Calculated properties

compound  space group  method  average LO phonon energy [meV]
AgGaTeS  Cc  r2SCAN+rVV10 and r2SCAN  29
ScPS₄  #2  r2SCAN+rVV10 and r2SCAN  41
Y₂Hf₂O₅S₂  #139  r²SCAN  61
InP  P42/mnm  r2SCAN+rVV10 and r2SCAN  42
Pd(O₂)F₂  #2  r2SCAN+rVV10 and r2SCAN  59
NaPdPS4  I4/mcm  r²SCAN  25
AgIn₅Se₄S₄  #111  r2SCAN+rVV10 and r2SCAN  24
In₂SiS₃  #2  r2SCAN+rVV10 and r2SCAN  19